| Formula | Space group | Theory | Remark | E$_{mix}$ (ref. SiO$_2$ and GeO$_2$, both C2/c) [meV per atom] |
|---|---|---|---|---|
| SiGeO4 | P1 | r²SCAN+D3(BJ)-ATM | doubtful: it includes the strain energy of another functional's geometry | 11.54 |